First-principles data

Q: What does r2SCAN+rVV10 give for Ca4BiNTe (space group Cmcm)?
A: The isochoric heat capacity (50 K) is 55.3 J/(mol K), the isochoric heat capacity (100 K) is 108.5 J/(mol K), the isochoric heat capacity (200 K) is 148.4 J/(mol K), the isochoric heat capacity (298 K) is 161.0 J/(mol K), the isochoric heat capacity (600 K) is 170.8 J/(mol K) and the isochoric heat capacity (1000 K) is 173.6 J/(mol K).

Q: What does PBEsol+DMFT give for SrPdNiBiSb (space group P4/nmm)?
A: The electronic heat capacity coefficient γ is 6.330 mJ/(mol K²).

Q: What does PBEsol+DMFT give for NbFeSe2 (space group P21/c)?
A: The electronic heat capacity coefficient γ is 37.860 mJ/(mol K²).

Q: What does r2SCAN+rVV10 give for TeF₄ (space group P2₁2₁2₁)?
A: The vibrational entropy (50 K) is 18.5 J/(mol K), the vibrational entropy (100 K) is 48.0 J/(mol K), the vibrational entropy (200 K) is 98.5 J/(mol K), the vibrational entropy (298 K) is 137.5 J/(mol K), the vibrational entropy (600 K) is 216.0 J/(mol K) and the vibrational entropy (1000 K) is 277.5 J/(mol K).

Task: estimate the r2SCAN result for La₂AgC₂ (space group C2/c).
Answer: energy above hull 6 meV/atom, cohesive energy 5.49 eV/atom, states at Fermi level 0.55 per eV per atom, unenhanced Sommerfeld coefficient 6.45 mJ/(mol K²) and density 6.13 g/cm³

Q: What does r2SCAN, harmonic, at constant volume give for Ti6In2O (space group C2/m)?
A: The harmonic heat capacity at 298 K by r2SCAN is 202.5 J/(mol K).

Q: What does PBEsol+DMFT give for Hf4VCrN4 (space group Cm)?
A: The electronic heat capacity coefficient γ is 13.57 mJ/(mol K²).

Q: What does r2SCAN give for Ta₂Mo₁₃ (space group P1̄)?
A: The energy above hull is 4 meV/atom, the cohesive energy is 6.01 eV/atom, the states at Fermi level is 0.46 per eV per atom, the unenhanced Sommerfeld coefficient is 16.2 mJ/(mol K²), the density is 11.2 g/cm³ and the formation energy with spin-orbit coupling is -0.074 eV/atom.

Q: What does r2SCAN+rVV10 give for AcPuTe₂ (space group R3̄m)?
A: The energy above hull is 0.0 meV/atom, the cohesive energy is 4.76 eV/atom, the states at Fermi level is 0.64 per eV per atom, the unenhanced Sommerfeld coefficient is 6.00 mJ/(mol K²), the density is 8.78 g/cm³ and the formation energy with spin-orbit coupling is -1.558 eV/atom.

Task: estimate the PBEsol+DMFT result for a (110)-cut slab of Co₄Cu (about 12 Å thick ({210} on the underlying cubic axes)).
Answer: electronic heat capacity coefficient γ 112.00 mJ/(mol K²)

Q: What does PBEsol+DMFT give for SrMoCO₂ (space group P4/mmm)?
A: The electronic heat capacity coefficient γ is 3.530 mJ/(mol K²).

Task: estimate the PBEsol+DMFT result for LaMnRuP₂ (space group F222).
Answer: electronic heat capacity coefficient γ 7.025 mJ/(mol K²)

Task: estimate the r2SCAN result for PtBi₂S (space group R3̄m).
Answer: energy above hull 134 meV/atom, cohesive energy 3.52 eV/atom, states at Fermi level 0.41 per eV per atom, unenhanced Sommerfeld coefficient 3.88 mJ/(mol K²), density 11.15 g/cm³ and formation energy with spin-orbit coupling -0.120 eV/atom

Q: What does r2SCAN give for AgZn₂WO₆ (space group P1)?
A: The vibrational entropy (50 K) is 24 J/(mol K), the vibrational entropy (100 K) is 71 J/(mol K), the vibrational entropy (200 K) is 159 J/(mol K), the vibrational entropy (298 K) is 231 J/(mol K), the vibrational entropy (600 K) is 382 J/(mol K) and the vibrational entropy (1000 K) is 504 J/(mol K).

Task: estimate the r2SCAN+U result for La₇Mo₇O₃₀ (space group R3̄).
Answer: isochoric heat capacity (50 K) 154 J/(mol K), isochoric heat capacity (100 K) 383 J/(mol K), isochoric heat capacity (200 K) 686 J/(mol K), isochoric heat capacity (298 K) 845 J/(mol K), isochoric heat capacity (600 K) 1016 J/(mol K) and isochoric heat capacity (1000 K) 1065 J/(mol K)

Task: estimate the PBEsol+DMFT result for LaCoAl (space group C2/m).
Answer: electronic heat capacity coefficient γ 7.074 mJ/(mol K²)

Q: What does PBEsol+DMFT give for PrNiB2 (space group Amm2)?
A: The electronic heat capacity coefficient γ is 9.884 mJ/(mol K²).

Q: What does r2SCAN give for CoNi₂Pt₈ (space group C2/m)?
A: The energy above hull is 26 meV/atom, the cohesive energy is 5.50 eV/atom, the states at Fermi level is 0.92 per eV per atom, the unenhanced Sommerfeld coefficient is 23.9 mJ/(mol K²), the density is 18.35 g/cm³ and the formation energy with spin-orbit coupling is -0.082 eV/atom.

Q: What does r2SCAN give for LaPt3Zn2 (space group P6/mmm)?
A: The energy above hull is 0.0 meV/atom, the cohesive energy is 4.91 eV/atom, the states at Fermi level is 0.39 per eV per atom, the unenhanced Sommerfeld coefficient is 5.52 mJ/(mol K²), the density is 13.17 g/cm³ and the formation energy with spin-orbit coupling is -0.907 eV/atom.

Q: What does r2SCAN give for MgTiCu₄In₂ (space group P4/mmm)?
A: The energy above hull is 35 meV/atom, the cohesive energy is 3.47 eV/atom, the states at Fermi level is 0.20 per eV per atom, the unenhanced Sommerfeld coefficient is 3.68 mJ/(mol K²) and the density is 7.54 g/cm³.

Q: What does PBEsol+DMFT give for Zr₂VFe₃ (space group R3̄m) (at 12 GPa)?
A: The electronic heat capacity coefficient γ is 39.732 mJ/(mol K²).

Task: estimate the PBEsol+DMFT result for Ni₇Au₂ (space group P6̄2m).
Answer: electronic heat capacity coefficient γ 225.99 mJ/(mol K²)

Task: estimate the r2SCAN result for La₂MgIr₄Sn₃ (space group P4̄m2).
Answer: energy above hull 37 meV/atom, cohesive energy 5.44 eV/atom, states at Fermi level 0.58 per eV per atom, unenhanced Sommerfeld coefficient 13.6 mJ/(mol K²), density 11 g/cm³ and formation energy with spin-orbit coupling -0.642 eV/atom

Task: estimate the r2SCAN result for Ba₂GaGe₃ (space group Fmmm).
Answer: energy above hull 62 meV/atom, cohesive energy 3.67 eV/atom, states at Fermi level 0.53 per eV per atom, unenhanced Sommerfeld coefficient 7.44 mJ/(mol K²) and density 5.58 g/cm³

Q: What does r2SCAN give for Ru₂O₅ (space group C2/m)?
A: The isochoric heat capacity (50 K) is 13.3 J/(mol K), the isochoric heat capacity (100 K) is 42.7 J/(mol K), the isochoric heat capacity (200 K) is 95.9 J/(mol K), the isochoric heat capacity (298 K) is 126.7 J/(mol K), the isochoric heat capacity (600 K) is 159.6 J/(mol K) and the isochoric heat capacity (1000 K) is 168.7 J/(mol K).

Task: estimate the r2SCAN result for LaCoZn (space group C2/m).
Answer: energy above hull 61 meV/atom, cohesive energy 3.54 eV/atom, states at Fermi level 0.69 per eV per atom, unenhanced Sommerfeld coefficient 4.86 mJ/(mol K²) and density 7.03 g/cm³

Task: estimate the PBEsol+DMFT result for SrTi₂N₃ (space group Immm).
Answer: electronic heat capacity coefficient γ 7.326 mJ/(mol K²)

Q: What does PBEsol give for B33 HfNi (space group Cmcm)?
A: The lowest optical phonon at the zone centre (negative if imaginary) is 94.19 cm⁻¹, the mean linear thermal expansion coefficient at 300 K is 8.250 10⁻⁶/K, the mean Grüneisen parameter at 300 K is 1.577, the heat capacity at constant pressure at 300 K is 49.22 J/(mol K) and the entropy at 298.15 K is 74.20 J/(mol K).

Q: What does r2SCAN give for Ta₅B₆ (space group Cmmm)?
A: The isochoric heat capacity (50 K) is 26 J/(mol K), the isochoric heat capacity (100 K) is 81 J/(mol K), the isochoric heat capacity (200 K) is 151 J/(mol K), the isochoric heat capacity (298 K) is 197 J/(mol K), the isochoric heat capacity (600 K) is 250 J/(mol K) and the isochoric heat capacity (1000 K) is 265 J/(mol K).

Q: What does r2SCAN+U give for Cr₂(PO₄)I (space group P2₁/c)?
A: The vibrational entropy (50 K) is 17.6 J/(mol K), the vibrational entropy (100 K) is 54.4 J/(mol K), the vibrational entropy (200 K) is 120.8 J/(mol K), the vibrational entropy (298 K) is 173.6 J/(mol K), the vibrational entropy (600 K) is 288.0 J/(mol K) and the vibrational entropy (1000 K) is 382.4 J/(mol K).

Q: What does PBEsol+DMFT give for Ti₂VSSe₅ (space group P3m1) (+3% shear strain between [11-20] and [1-100])?
A: The electronic heat capacity coefficient γ is 26.262 mJ/(mol K²).

Q: What does r2SCAN, quasi-harmonic to first order, at constant pressure, with the electrons' part, if any give for SmOF (space group R-3m)?
A: The heat capacity at constant pressure at 300 K by r2SCAN is 64.5 J/(mol K).